Calculated properties

At the r²SCAN level, CuGeNbSi (space group P4/nmm, no. 129) shows an imaginary part of the interband dielectric function at 3 eV of 23 and an imaginary part of the interband dielectric function at 5 eV of 16.

At the r²SCAN level, CuP (space group Cmcm, no. 63) shows an imaginary part of the interband dielectric function at 0.5 eV of 24, an imaginary part of the interband dielectric function at 0.75 eV of 13, an imaginary part of the interband dielectric function at 1 eV of 7.8, an imaginary part of the interband dielectric function at 1.25 eV of 4.9, an imaginary part of the interband dielectric function at 1.5 eV of 4.3 and an imaginary part of the interband dielectric function at 2 eV of 8.0.

According to r²SCAN, AuNaP (space group C2/m, no. 12) has an imaginary part of the interband dielectric function at 3 eV of 9.4 and an imaginary part of the interband dielectric function at 5 eV of 8.1.

At the r²SCAN level, IrMgScZr (space group F-43m, no. 216) shows an imaginary part of the interband dielectric function at 0.5 eV of 47, an imaginary part of the interband dielectric function at 0.75 eV of 40, an imaginary part of the interband dielectric function at 1 eV of 24, an imaginary part of the interband dielectric function at 1.25 eV of 19, an imaginary part of the interband dielectric function at 1.5 eV of 17 and an imaginary part of the interband dielectric function at 2 eV of 13.

According to r²SCAN, Bi2Si2Ti5 (space group Cmce, no. 64) has an imaginary part of the interband dielectric function at 0.5 eV of 67, an imaginary part of the interband dielectric function at 0.75 eV of 54, an imaginary part of the interband dielectric function at 1 eV of 36, an imaginary part of the interband dielectric function at 1.25 eV of 27, an imaginary part of the interband dielectric function at 1.5 eV of 22 and an imaginary part of the interband dielectric function at 2 eV of 16.

At the r²SCAN level, GeLa2Pt4Sb3 (space group P-4m2, no. 115) shows an imaginary part of the interband dielectric function at 3 eV of 12 and an imaginary part of the interband dielectric function at 5 eV of 7.8.

According to r²SCAN+rVV10, Se4Zr3 (space group P63/m, no. 176) has an imaginary part of the interband dielectric function at 0.5 eV of 34, an imaginary part of the interband dielectric function at 0.75 eV of 27, an imaginary part of the interband dielectric function at 1 eV of 27, an imaginary part of the interband dielectric function at 1.25 eV of 21, an imaginary part of the interband dielectric function at 1.5 eV of 9.4 and an imaginary part of the interband dielectric function at 2 eV of 5.5.

At the r²SCAN level, AlRu3Y2 (space group P63/mmc, no. 194) shows an imaginary part of the interband dielectric function at 0.5 eV of 76, an imaginary part of the interband dielectric function at 0.75 eV of 56, an imaginary part of the interband dielectric function at 1 eV of 50, an imaginary part of the interband dielectric function at 1.25 eV of 41, an imaginary part of the interband dielectric function at 1.5 eV of 34 and an imaginary part of the interband dielectric function at 2 eV of 21.

At the r²SCAN level, Mn2TiV6 (space group C2/m, no. 12) shows an imaginary part of the interband dielectric function at 0.5 eV of 82, an imaginary part of the interband dielectric function at 0.75 eV of 52, an imaginary part of the interband dielectric function at 1 eV of 38, an imaginary part of the interband dielectric function at 1.25 eV of 37, an imaginary part of the interband dielectric function at 1.5 eV of 33 and an imaginary part of the interband dielectric function at 2 eV of 33.

At the r²SCAN level, Ga2Mg8Ni (space group C2/m, no. 12) shows an imaginary part of the interband dielectric function at 0.5 eV of 72, an imaginary part of the interband dielectric function at 0.75 eV of 40, an imaginary part of the interband dielectric function at 1 eV of 35, an imaginary part of the interband dielectric function at 1.25 eV of 43, an imaginary part of the interband dielectric function at 1.5 eV of 49 and an imaginary part of the interband dielectric function at 2 eV of 32.

According to r²SCAN, AgInSe2 (AISe) (space group R-3m, no. 166) has an imaginary part of the interband dielectric function at 3 eV of 18 and an imaginary part of the interband dielectric function at 5 eV of 8.3.

At the r²SCAN level, B7FeTi3 (space group Cmcm, no. 63) shows an imaginary part of the interband dielectric function at 3 eV of 15 and an imaginary part of the interband dielectric function at 5 eV of 9.7.

According to r²SCAN, Mo4V3 (space group R-3, no. 148) has an imaginary part of the interband dielectric function at 0.5 eV of 58, an imaginary part of the interband dielectric function at 0.75 eV of 37, an imaginary part of the interband dielectric function at 1 eV of 33, an imaginary part of the interband dielectric function at 1.25 eV of 34, an imaginary part of the interband dielectric function at 1.5 eV of 31 and an imaginary part of the interband dielectric function at 2 eV of 27.

According to r²SCAN, FeHfV (space group Imma, no. 74) has an imaginary part of the interband dielectric function at 3 eV of 17 and an imaginary part of the interband dielectric function at 5 eV of 8.0.

According to r²SCAN+U, Cr4O12PaZn3 (space group Im-3, no. 204) has an imaginary part of the interband dielectric function at 3 eV of 0.97 and an imaginary part of the interband dielectric function at 5 eV of 5.6.

According to r²SCAN, GeHfTa (space group Pnma, no. 62) has an imaginary part of the interband dielectric function at 0.5 eV of 51, an imaginary part of the interband dielectric function at 0.75 eV of 44, an imaginary part of the interband dielectric function at 1 eV of 30, an imaginary part of the interband dielectric function at 1.25 eV of 27, an imaginary part of the interband dielectric function at 1.5 eV of 24 and an imaginary part of the interband dielectric function at 2 eV of 20.

At the r²SCAN level, Cu5Sn (space group Cmmm, no. 65) shows an imaginary part of the interband dielectric function at 0.5 eV of 72, an imaginary part of the interband dielectric function at 0.75 eV of 25, an imaginary part of the interband dielectric function at 1 eV of 18, an imaginary part of the interband dielectric function at 1.25 eV of 7.9, an imaginary part of the interband dielectric function at 1.5 eV of 5.5 and an imaginary part of the interband dielectric function at 2 eV of 6.8.

At the r²SCAN level, La2NiGe3 (space group Pmm2) shows an imaginary part of the interband dielectric function at 3 eV of 13 and an imaginary part of the interband dielectric function at 5 eV of 8.9.

According to r²SCAN, LaMg10Pd2 (space group Fmmm, no. 69) has an imaginary part of the interband dielectric function at 3 eV of 8.9 and an imaginary part of the interband dielectric function at 5 eV of 2.6.

According to r²SCAN, Ag2Ga9Sr3 (space group Immm, no. 71) has an imaginary part of the interband dielectric function at 0.5 eV of 60, an imaginary part of the interband dielectric function at 0.75 eV of 46, an imaginary part of the interband dielectric function at 1 eV of 33, an imaginary part of the interband dielectric function at 1.25 eV of 31, an imaginary part of the interband dielectric function at 1.5 eV of 33 and an imaginary part of the interband dielectric function at 2 eV of 28.

At the r²SCAN level, V2Zn (space group Fmmm, no. 69) shows an imaginary part of the interband dielectric function at 3 eV of 21 and an imaginary part of the interband dielectric function at 5 eV of 7.9.

According to r²SCAN, BaMoFeP2 (space group I-4m2) has an imaginary part of the interband dielectric function at 0.5 eV of 16, an imaginary part of the interband dielectric function at 0.75 eV of 22, an imaginary part of the interband dielectric function at 1 eV of 22, an imaginary part of the interband dielectric function at 1.25 eV of 17, an imaginary part of the interband dielectric function at 1.5 eV of 14 and an imaginary part of the interband dielectric function at 2 eV of 12.

At the r²SCAN level, PtSSb (space group Pca21, no. 29) shows an imaginary part of the interband dielectric function at 3 eV of 14 and an imaginary part of the interband dielectric function at 5 eV of 9.4.

According to r²SCAN, Al4ScTa2 (space group I4/mmm, no. 139) has an imaginary part of the interband dielectric function at 3 eV of 14 and an imaginary part of the interband dielectric function at 5 eV of 11.